DFT results

Q: What does r²SCAN give for Li2CdW2O8 in #2?
A: The energy above hull is 6 meV/atom, the cohesive energy is 5.56 eV/atom, the density is 7.03 g/cm³ and the formation energy with spin-orbit coupling is -2.247 eV/atom.

Q: What does r2SCAN shifted to the HSE06 gap give for Tl3Sc(AsO4)2 in #164?
A: The onset of direct absorption at 1 per μm is 4.34 eV, the computed onset above band gap is 0.04 eV, the onset of direct absorption at 10 per μm is 4.66 eV, the direct absorption at 589 nm is 0.00 per μm and the efficiency of an ideal solar cell 0.5 μm thick by direct absorption is 0.0 %.

Q: What does r²SCAN give for Ru4AlSi3 in I4/mmm?
A: The states at the Fermi level is 0.17 per eV per atom.

Q: What does GW (G0W0 from r2SCAN) give for KAg3Se2 in #12?
A: The quasiparticle weight at valence top is 0.72 and the quasiparticle weight at conduction bottom is 0.75.

Task: estimate the OFR2 result for TaRhAgCu in #216.
Answer: volume 14.9 Å³ per atom

Q: What does HSE give for RbSeF5 in Pnma?
A: The computed band gap is 6.27 eV.

Q: What does r2SCAN+rVV10 give for the hexagonal NbSe2(0001)/tetragonal Ba4Sb2O(101) interface (remark: this method failed a lab check: work of separation)?
A: The work of separation is 0.927 J/m².

Task: estimate the r2SCAN+rVV10 result for C8H5BrO3 in P21/c.
Answer: mean Bader charge (C) 0.32 e, mean Bader charge (H) 0.22 e, mean Bader charge (O) -1.19 e and mean Bader charge (Br) -0.03 e

Task: estimate the r²SCAN result for LaFeNi2 in P63/mmc.
Answer: electrons per atom (filled shells, La 5d) 2.3, band centre from the Fermi level (filled shells, La 5d) -2.32 eV, electrons per atom (filled shells, La 4f) 0.2, band centre from the Fermi level (filled shells, La 4f) -1.75 eV, electrons per atom (filled shells, Fe 3d) 6.6 and band centre from the Fermi level (filled shells, Fe 3d) -2.86 eV

Q: What does r2SCAN+U give for CsMnZrF7 in Cmcm?
A: The energy of formation is -3.59 eV per atom.

Task: estimate the HSE06 + SOC result for holes in double perovskite Ba2MgWO6 in Fm-3m.
Answer: highest power factor over relaxation time (300 K) 37 ×10¹⁰ W/(m K² s), highest power factor over relaxation time (600 K) 65 ×10¹⁰ W/(m K² s) and highest power factor over relaxation time (900 K) 77 ×10¹⁰ W/(m K² s)

Task: estimate the r²SCAN result for Ta3SnC2 in #194.
Answer: unscreened plasma energy of free electrons 4.70 eV, least unscreened plasma energy over polarisations 3.98 eV, lowest plasmon 21.22 eV, plasmonic quality −ε1/ε2 at 633 nm 0.24, sunlight absorbed by an opaque piece 36 % and daylight through a 10 nm film 21 %

Q: What does r2SCAN+rVV10 give for Cd2Mn3SSe4 in R3m (remark: not the ground state; doubtful: it includes the strain energy of another functional's geometry)?
A: The energy of formation is -0.84 eV per atom.

Task: estimate the r²SCAN result for TaNiAs2 in Pnma.
Answer: interband ε2 (3 eV) 14 and interband ε2 (5 eV) 14

Task: estimate the r²SCAN result for LiMgAsO4 in #62.
Answer: energy above hull 3 meV/atom, cohesive energy 4.69 eV/atom and density 3.75 g/cm³

Task: estimate the r²SCAN result for Mg2Pt9Ga in P4/mmm.
Answer: resistivity times mean free path along worst axis 12.0 ×10⁻¹⁶ Ω m²

Task: estimate the r²SCAN result for Sr4RhAg in C2/c.
Answer: mean Bader basin volume (Sr) 28.2 Å³, mean Bader basin volume (Rh) 42.7 Å³ and mean Bader basin volume (Ag) 57.1 Å³

Task: estimate the r²SCAN result for the (111) surface of WRh6Sn in P4/mmm.
Answer: surface energy 2.35 J/m²

Q: What does r²SCAN give for Ge(SO4)2 (germanium(IV) sulfate) in #146?
A: The r2SCAN gap without the coupling is 3.78 eV.

Task: estimate the r2SCAN with HSE06 band edges result for Co on Sn's site in SnS2 in Fd-3m (remark: further charges may be stable).
Answer: emission width at 300 K (electron capture at charge 0) 0.28 eV

Task: estimate the the study of a defect (r2SCAN+rVV10, against HSE06's band edges) result for Bi on Te's site in MgCdTe2 in P-4m2.
Answer: defect's formation energy in mid-gap, under the growth that favours it 1.30 eV

Q: What does r2SCAN+rVV10 with HSE06 band edges give for triclinic HfZrO4(101) [baddeleyite (-101)] on top of orthorhombic Pb3O4(100)?
A: The valence offset (film less substrate) is -0.99 eV and the conduction offset (film less substrate) is 2.64 eV.

Q: What does r²SCAN give for BiAl2SbO8 in Cmmm?
A: The gap slope with pressure is 41.1 meV/GPa, the computed gap slope with log volume is -8.54 eV, the computed least direct gap slope with log volume is -8.54 eV and the hydrostatic bulk modulus is 208 GPa.

Q: What does PET-OMAD-S (machine-learned potential) give for AlN in F-43m?
A: The mean lattice thermal conductivity at 300 K is 302.1 W/(m K) and the mean lattice thermal conductivity at 300 K with a single isotope of each element is 302.6 W/(m K).
Experiment gives AlN (P63mc) a thermal conductivity of 285 W/(m K) (300 K).